Compound & Space group & Functional & Result \\
\hline
monoclinic Ru$_{2}$La$_{2}$Ge$_{2}$C & No. 12 & DFT-r2SCAN & C44 70.5 GPa; C55 31.1 GPa; C66 50.4 GPa; C15 3.0 GPa; C25 8.7 GPa; C35 -21.1 GPa \\
monoclinic Ru$_{3}$NiAs$_{6}$P$_{2}$ & No. 10 & DFT-r2SCAN & C46 3.4 GPa \\